Computed values

| Compound | Space group | Functional | Result |
|---|---|---|---|
| A15 Nb3Pb | - | MACE-MPA-0 (machine-learned potential) | unit cell volume 154.8 Å³; number of formula units Z 2 |
| Ti5In | #38 | SevenNet-l3i5 (machine-learned potential) | unit cell volume 217.7 Å³; number of formula units Z 2 |
| Tl2ZnB2O5 | #5 | r2SCAN meta-GGA | unit cell volume (Z = 2) 325.2 Å³ |
| Ir2PdGa | #123 | optB86b-vdW | unit cell volume (4 atoms) 57.64 Å³ |
| GaCrO3 | R3c | DFT (PBE) | unit cell volume (hexagonal axes, 30 atoms) 300.3 Å³ |
| Lu3In5 | Cmmm | PET-OMAD-S (machine-learned potential) | unit cell volume 380.4 Å³; number of atoms in the cell 16 |
| Co2PtRh12 | #87 | r2SCAN meta-GGA | unit cell volume 406.8 Å³; number of atoms in the cell 30 |
| Pt6SiGe2 | #174 | DFT (PBEsol) | unit cell volume (9 atoms) 134.1 Å³ |